compound; space group; method; ΔHf [eV per atom]
Nd2B8O15; P2/c; r2SCAN meta-GGA; -2.88